PBEsol gives Li2CdSTe (space group P3m1) a formation energy from the elements of -0.87 eV atom⁻¹.
HSE06 predicts that Ta5Hf4Ni (space group P4/mmm) has a formation energy from the elements of 0.14 eV atom⁻¹.
r2SCAN+U predicts that Sr2YCu2MnO7 (space group Ima2) has a formation energy from the elements of -2.38 eV atom⁻¹.
r2SCAN+rVV10 gives C11H9BrN4S (space group Pc) a formation energy from the elements of 0.08 eV atom⁻¹.
r²SCAN predicts that Co2UN2 (space group Pmmn) has a formation energy from the elements of -0.78 eV atom⁻¹.
PBEsol+D3 predicts that CsLiTeBr6 (space group P312) has a formation energy from the elements of -1.32 eV atom⁻¹.
HSE06 gives VCu3 (space group Fm-3m) a formation energy from the elements of 0.27 eV atom⁻¹.
r²SCAN gives Sc3Co2Ga9 (space group Immm) a formation energy from the elements of -0.48 eV atom⁻¹.
HSEsol predicts that Cs7TlPd4I24 (space group I-42m) has a formation energy from the elements of -0.85 eV atom⁻¹.
r²SCAN predicts that Mg7Cd (space group P-6m2) has a formation energy from the elements of -0.03 eV atom⁻¹.
mBEEF predicts that CsVOBr4 (space group C2) has a formation energy from the elements of -1.58 eV atom⁻¹.
r2SCAN+rVV10 predicts that B2OS2 (space group P-3m1) (no spin) has a formation energy from the elements of -1.16 eV atom⁻¹.